When La₄Fe₂Sn₅ intermetallic (P1̄) is calculated with DFT-r2SCAN, the V_zz at the Fe nucleus is -4.10 ×10²¹ V/m² and the iron electric field gradient (EFG) asymmetry parameter is 0.44.
When TlMnFeCl6 (P312) is calculated with r2SCAN+U+rVV10, the V_zz at the Tl nucleus is -5.20 ×10²¹ V/m², the thallium electric field gradient (EFG) asymmetry parameter is 0.00, the V_zz at the Mn nucleus is 0.51 ×10²¹ V/m², the manganese electric field gradient (EFG) asymmetry parameter is 0.01, the Mn quadrupolar coupling magnitude is 4.08 MHz and the frequency of the uppermost Mn NQR line is 1.22 MHz.
When PS₃Yb (P2₁/c) is calculated with DFT-r2SCAN, the V_zz at the P nucleus is -1.04 ×10²¹ V/m² and the phosphorus electric field gradient (EFG) asymmetry parameter is 0.75.
When CaIrGe (P4/nmm) is calculated with DFT-r2SCAN, the V_zz at the Ca nucleus is -1.17 ×10²¹ V/m², the calcium electric field gradient (EFG) asymmetry parameter is 0.00, the Ca quadrupolar coupling magnitude is 1.15 MHz, the frequency of the uppermost Ca NQR line is 0.247 MHz, the V_zz at the Ge nucleus is -2.24 ×10²¹ V/m² and the germanium electric field gradient (EFG) asymmetry parameter is 0.00.